Computed values

With r2SCAN + SOC, we obtain for electrons in tetragonal Ba₃In₂O₅Se [P4/mmm] (remark: The undoped crystal's own electrons and holes change the coefficient by 10 μV/K or more up to 10¹⁸ per cm³ at 900 K, and the second set's often at heavier doping and lower temperature too. Those values hang on the gap, and on giving electrons and holes the same relaxation time. r2SCAN usually makes a gap too narrow. HSE06 gives these bands a gap of 1.31 eV) a peak τ-scaled power factor σS²/τ at room temperature of 1.9 ×10¹⁰ W/(m K² s), a peak τ-scaled power factor σS²/τ at 600 K of 5.3 ×10¹⁰ W/(m K² s) and a peak τ-scaled power factor σS²/τ at 900 K of 9.6 ×10¹⁰ W/(m K² s).